Calculated properties

KRh2Ge2 (space group I4/mmm)
functional: r²SCAN
total magnetic moment: 0.00 μB/formula unit

V3Mn3Sn2 (space group P-6m2)
functional: LAK
remark: doubtful; another spin order may be lower
net magnetic moment: 6.67 μB/formula unit

Cd2IBr3 (space group Pm)
functional: HSE06+D3
total magnetic moment per formula unit: 0.00 μB

LiMnO2 (space group C2/c)
functional: r2SCAN+U
total magnetic moment: 0.00 μB/formula unit

B-type Sm2O3
functional: r²SCAN
remark: 4f moments left out
total magnetic moment per formula unit: 0.00 μB

TaFeNi2 (space group I4/mmm)
functional: r2SCAN+rVV10
remark: another spin order may be lower
magnetic moment: 2.26 μB per formula unit

NaPb2LaSnSe5 (space group P1)
functional: r²SCAN
net magnetic moment: 0.00 μB per formula unit

Y6O6(CN2)2Se (space group P-3m1)
functional: r²SCAN
magnetic moment per formula unit: 0.00 μB